First-principles data

formula & space group & system & method & remark & result \\
\hline
InGaSeS & P-3m1 & - & r²SCAN+rVV10 & - & hole mass (in the ab plane) 2.0 m_e; hole mass (along c) 0.16 m_e \\
YMoSi & P4/nmm & - & SevenNet-l3i5 (machine-learned potential) & - & lowest optical phonon at the zone centre (negative if imaginary) 117.8 cm⁻¹ \\
Ba₂OsH₆ & Fm-3m & n-type conduction & r²SCAN+SOC & - & Seebeck coefficient at 900 K (doping 1e+18 per cm³) -785 μV/K; Seebeck coefficient at 900 K (doping 1e+19 per cm³) -586 μV/K; Seebeck coefficient at 900 K (doping 1e+20 per cm³) -388 μV/K; Seebeck coefficient at 900 K (doping 1e+21 per cm³) -186 μV/K \\
ZnGa₂O₄ & Imma & O vacancy (V_O), 8h position, fractional coordinates 0, 0.01, 0.24, optimal growth conditions for forming this defect & r²SCAN with HSE06 band edges & further charges may be stable & formation energy with Fermi level in mid gap 0.52 eV \\